Compound & Symmetry & Theory & Result \\
\hline
Ba2Pt4AgSb3 & P-4m2, tetragonal & r²SCAN & imaginary part of the interband dielectric function at 0.5 eV 32; imaginary part of the interband dielectric function at 0.75 eV 23; imaginary part of the interband dielectric function at 1 eV 17; imaginary part of the interband dielectric function at 1.25 eV 14; imaginary part of the interband dielectric function at 1.5 eV 14; imaginary part of the interband dielectric function at 2 eV 15 \\
Dy2Pd2In & P4/mbm, tetragonal & r²SCAN & imaginary part of the interband dielectric function at 0.5 eV 73; imaginary part of the interband dielectric function at 0.75 eV 69; imaginary part of the interband dielectric function at 1 eV 37; imaginary part of the interband dielectric function at 1.25 eV 23; imaginary part of the interband dielectric function at 1.5 eV 16; imaginary part of the interband dielectric function at 2 eV 14 \\
Sr2YPt9 & R-3m, rhombohedral & r²SCAN & imaginary part of the interband dielectric function at 0.5 eV 77; imaginary part of the interband dielectric function at 0.75 eV 48; imaginary part of the interband dielectric function at 1 eV 41; imaginary part of the interband dielectric function at 1.25 eV 36; imaginary part of the interband dielectric function at 1.5 eV 37; imaginary part of the interband dielectric function at 2 eV 20 \\
MnRh2IrO8 & Cmmm, orthorhombic & r2SCAN+U & imaginary part of the interband dielectric function at 0.5 eV 21; imaginary part of the interband dielectric function at 0.75 eV 25; imaginary part of the interband dielectric function at 1 eV 14; imaginary part of the interband dielectric function at 1.25 eV 8.5; imaginary part of the interband dielectric function at 1.5 eV 7.9; imaginary part of the interband dielectric function at 2 eV 7.1 \\
ZrTi4N6 & Cmcm, orthorhombic & r²SCAN & imaginary part of the interband dielectric function at 0.5 eV 24; imaginary part of the interband dielectric function at 0.75 eV 19; imaginary part of the interband dielectric function at 1 eV 17; imaginary part of the interband dielectric function at 1.25 eV 13; imaginary part of the interband dielectric function at 1.5 eV 5.5; imaginary part of the interband dielectric function at 2 eV 2.4 \\
La2Au3Si & Fmmm, orthorhombic & r²SCAN & imaginary part of the interband dielectric function at 3 eV 6.4; imaginary part of the interband dielectric function at 5 eV 8.6 \\
ZrTe3 & Cmcm, orthorhombic & r2SCAN+rVV10 & imaginary part of the interband dielectric function at 0.5 eV 9.5; imaginary part of the interband dielectric function at 0.75 eV 13; imaginary part of the interband dielectric function at 1 eV 17; imaginary part of the interband dielectric function at 1.25 eV 14; imaginary part of the interband dielectric function at 1.5 eV 14; imaginary part of the interband dielectric function at 2 eV 8.0 \\
Ca2Pt2Si & Fdd2, orthorhombic & r²SCAN & imaginary part of the interband dielectric function at 0.5 eV 63; imaginary part of the interband dielectric function at 0.75 eV 56; imaginary part of the interband dielectric function at 1 eV 30; imaginary part of the interband dielectric function at 1.25 eV 22; imaginary part of the interband dielectric function at 1.5 eV 17; imaginary part of the interband dielectric function at 2 eV 12 \\
CaCu6Sb2 & P4/mmm, tetragonal & r²SCAN & imaginary part of the interband dielectric function at 3 eV 11; imaginary part of the interband dielectric function at 5 eV 6.1 \\
Ca2PdPt3Zn4 & P-4m2, tetragonal & r²SCAN & imaginary part of the interband dielectric function at 0.5 eV 49; imaginary part of the interband dielectric function at 0.75 eV 51; imaginary part of the interband dielectric function at 1 eV 43; imaginary part of the interband dielectric function at 1.25 eV 30; imaginary part of the interband dielectric function at 1.5 eV 28; imaginary part of the interband dielectric function at 2 eV 19 \\
Gd4C2Br3 & Pnma, orthorhombic & r²SCAN & imaginary part of the interband dielectric function at 0.5 eV 6.0; imaginary part of the interband dielectric function at 0.75 eV 1.8; imaginary part of the interband dielectric function at 1 eV 2.3; imaginary part of the interband dielectric function at 1.25 eV 2.0; imaginary part of the interband dielectric function at 1.5 eV 2.3; imaginary part of the interband dielectric function at 2 eV 4.0 \\
Ba2Pt2Al & R-3m, rhombohedral & r2SCAN+rVV10 & imaginary part of the interband dielectric function at 3 eV 8.8; imaginary part of the interband dielectric function at 5 eV 4.3 \\
Gd3AlC & Pm-3m & r²SCAN & imaginary part of the interband dielectric function at 0.5 eV 31; imaginary part of the interband dielectric function at 0.75 eV 23; imaginary part of the interband dielectric function at 1 eV 20; imaginary part of the interband dielectric function at 1.25 eV 18; imaginary part of the interband dielectric function at 1.5 eV 17; imaginary part of the interband dielectric function at 2 eV 18 \\
ZrTiZnAl & P4mm, tetragonal & r²SCAN & imaginary part of the interband dielectric function at 0.5 eV 65; imaginary part of the interband dielectric function at 0.75 eV 59; imaginary part of the interband dielectric function at 1 eV 35; imaginary part of the interband dielectric function at 1.25 eV 25; imaginary part of the interband dielectric function at 1.5 eV 22; imaginary part of the interband dielectric function at 2 eV 19 \\
UAl & Pmma, orthorhombic & r²SCAN & imaginary part of the interband dielectric function at 3 eV 21; imaginary part of the interband dielectric function at 5 eV 11 \\
La4PdPt2 & C2/m & r²SCAN & imaginary part of the interband dielectric function at 3 eV 7.3; imaginary part of the interband dielectric function at 5 eV 8.1 \\
Sc5PTe4 & R-3m, rhombohedral & r²SCAN & imaginary part of the interband dielectric function at 3 eV 6.8; imaginary part of the interband dielectric function at 5 eV 9.1 \\
TaV3Ga2C2 & P3m1, trigonal & r²SCAN & imaginary part of the interband dielectric function at 3 eV 18; imaginary part of the interband dielectric function at 5 eV 14 \\
Sr5Ga9 & R-3m, rhombohedral & r²SCAN & imaginary part of the interband dielectric function at 3 eV 14; imaginary part of the interband dielectric function at 5 eV 5.7 \\
TiNbZnSn & Pmmm & r²SCAN & imaginary part of the interband dielectric function at 3 eV 13; imaginary part of the interband dielectric function at 5 eV 14 \\
ZrNi4Si2 & P4_2/mnm, tetragonal & r²SCAN & imaginary part of the interband dielectric function at 0.5 eV 119; imaginary part of the interband dielectric function at 0.75 eV 52; imaginary part of the interband dielectric function at 1 eV 29; imaginary part of the interband dielectric function at 1.25 eV 32; imaginary part of the interband dielectric function at 1.5 eV 31; imaginary part of the interband dielectric function at 2 eV 15 \\
Zr2TiC2 & C2/m, monoclinic & r²SCAN & imaginary part of the interband dielectric function at 0.5 eV 34; imaginary part of the interband dielectric function at 0.75 eV 33; imaginary part of the interband dielectric function at 1 eV 29; imaginary part of the interband dielectric function at 1.25 eV 21; imaginary part of the interband dielectric function at 1.5 eV 17; imaginary part of the interband dielectric function at 2 eV 11 \\
La3Sb2Se & P-3m1 & r2SCAN+rVV10 & imaginary part of the interband dielectric function at 0.5 eV 6.6; imaginary part of the interband dielectric function at 0.75 eV 2.0; imaginary part of the interband dielectric function at 1 eV 0.96; imaginary part of the interband dielectric function at 1.25 eV 1.1; imaginary part of the interband dielectric function at 1.5 eV 4.2; imaginary part of the interband dielectric function at 2 eV 7.8 \\
Co2NiAl & I-4m2, tetragonal & r²SCAN & imaginary part of the interband dielectric function at 0.5 eV 21; imaginary part of the interband dielectric function at 0.75 eV 16; imaginary part of the interband dielectric function at 1 eV 9.5; imaginary part of the interband dielectric function at 1.25 eV 12; imaginary part of the interband dielectric function at 1.5 eV 16; imaginary part of the interband dielectric function at 2 eV 16 \\